Q: What does r²SCAN give for the (10-11) surface of Ca5P3H (P63/mcm, No. 193) (outermost layer a half layer of Ca2H, subsurface P, from the bulk band edges)?
A: The surface electron affinity (EA) is 2.11 eV.

Q: What does r²SCAN+U+rVV10 give for Cs3Cr2Cl9 (P63/mmc, No. 194) (at 300 K)?
A: The a-axis lattice thermal conductivity of a single 100 nm grain is 0.62 W/(m·K), the b-axis lattice thermal conductivity of a single 100 nm grain is 0.62 W/(m·K) and the c-axis lattice thermal conductivity of a single 100 nm grain is 0.55 W/(m·K).

Task: estimate the r²SCAN result for BaLa2Ta2N6 (I4/mmm, No. 139).
Answer: compression modulus 135 GPa

Q: What does r²SCAN give for CsCl-type RhIn (Pm-3m, No. 221) (at 600 K) (remark: metallic, and in good metals electrons carry most of the heat; the lattice part leaves out scattering by electrons, so may be too high)?
A: The lattice heat conductivity is 4.1 W/(m·K), the lattice thermal conductivity without isotope scattering is 4.1 W/(m·K), the lattice thermal conductivity including grain-boundary scattering (100 nm grains) is 3.5 W/(m·K), the lattice thermal diffusivity is 1.6 mm²/s, the isochoric heat capacity per unit volume is 2.49 MJ/(m³ K) and the heat-capacity-weighted phonon–phonon linewidth in per cent of frequency is 3.3.

Task: estimate the r²SCAN result for CrFeRuSi (F-43m, No. 216).
Answer: mean Cr spin moment together with the spin it induces in its surroundings 1.98 μ_B

Q: What does r²SCAN + spin-orbit coupling give for SrNb8O14 (Pbam, No. 55) (remark: The undoped crystal's own electrons and holes change the coefficient by 10 μV/K or more up to 10¹⁸ per cm³ at 300 K, up to 10²⁰ at 600 K and up to 10²¹ at 900 K, and the second set's often at heavier doping and lower temperature too. Those values, of which some even have their sign reversed, hang on the gap, and on giving electrons and holes the same relaxation time. r2SCAN usually makes a gap too narrow. HSE06 gives these bands a gap of 0.92 eV)?
A: The intrinsic Seebeck coefficient at 300 K with DOS scattering is -687 μV/K, the intrinsic Seebeck coefficient at 600 K with DOS scattering is -390 μV/K and the intrinsic Seebeck coefficient at 900 K with DOS scattering is -283 μV/K.

Q: What does r²SCAN give for Hf(CN2)2 (Pbcn, No. 60)?
A: The E_f is -0.63 eV atom⁻¹.

Task: estimate the r²SCAN+D3(BJ) result for CN2OTe2 (P212121, No. 19).
Answer: median energy of optical excitations 2.029 eV